DFT results

DFT-r2SCAN run on tetragonal Mg2 Pd2 Sr1 in I4/mmm, no. 139 finished: elastic shear modulus = 24.3 GPa, Young's modulus (Y) = 64.3 GPa, Poisson's ratio (μ) = 0.32, mass density = 5.25 g/cm3, inverse volume compressibility = 60.0 GPa, universal anisotropy index A^U = 0.16